First-principles data

Formula	Symmetry	Theory	Result
Mg-Pt-Ga compound Mg<sub>2</sub>Pt<sub>3</sub>Ga<sub>5</sub>	Cmc2<sub>1</sub>, no. 36	r2SCAN meta-GGA	volume of the unit cell (40 atoms) 677.2 Å³
TaRu3Al2	P4/mmm	MACE-MPA-0 (machine-learned potential)	volume of the conventional unit cell 86.91 Å³; number of formula units Z 1
BaSrZr<sub>2</sub>O<sub>6</sub> (barium strontium zirconium oxide)	I-42m, no. 121	DFT (PBEsol)	volume of the conventional unit cell 283.2 Å³; number of formula units Z 2
Pt-In-Sn compound Pt<sub>4</sub>In<sub>7</sub>Sn	P-43m, no. 215	DFT (PBEsol)	volume of the unit cell (Z = 1) 260.0 Å³
KNaSO4	P-3m1	r2SCAN meta-GGA	unit cell volume (Z = 2) 193.1 Å³
Ca-Ga compound CaGa<sub>6</sub>	Pm-3m, no. 221	r2SCAN meta-GGA	unit-cell volume (7 atoms) 204.7 Å³; volume per atom 29.24 Å³
GeSi<sub>5</sub>	P3m1, no. 156	Tersoff (force field)	unit cell volume (6 atoms) 122.6 Å³
Ba<sub>3</sub>Tb<sub>2</sub>P<sub>4</sub>S<sub>16</sub>	Pbcn, no. 60	DFT (PBEsol)	unit cell volume (100 atoms) 2419 Å³
Tl<sub>2</sub>CdGeS<sub>4</sub>	I-42m, no. 121	HSE06 hybrid DFT	volume of the unit cell (Z = 2) 410.4 Å³; volume per atom 25.65 Å³
Ti-Nb-W-Ru compound Ti<sub>2</sub>Nb<sub>2</sub>WRu<sub>3</sub>	I4mm, no. 107	DFT (PBEsol)	unit-cell volume (Z = 4) 484.5 Å³
InGa<sub>2</sub>AlSb<sub>4</sub> (indium gallium aluminum antimonide)	I-42m, no. 121	r2SCAN meta-GGA	volume of the unit cell 487.9 Å³; number of formula units Z 2
LiBiCl<sub>6</sub> (lithium bismuth chloride)	R-3, no. 148	AM05	unit cell volume (hexagonal axes) 588.5 Å³; number of formula units Z 3
In<sub>2</sub>IClBr<sub>4</sub>	P1, no. 1	HSE06+D3(BJ)	unit cell volume (8 atoms) 247.6 Å³
Ca<sub>2</sub>MgZnAs<sub>2</sub>Cl<sub>2</sub>	P3m1, no. 156	HSE06 hybrid DFT	conventional cell volume 210.5 Å³; number of atoms in the cell 8; volume per atom 26.31 Å³
CoAg	P-6m2	EAM (force field)	unit cell volume (2 atoms) 28.56 Å³; volume per atom 14.28 Å³
Ta<sub>5</sub>S<sub>8</sub> (tantalum sulfide)	C2/m, no. 12	r2SCAN+D3(BJ)	volume of the conventional unit cell 464.3 Å³; number of atoms in the cell 26; volume per atom 17.86 Å³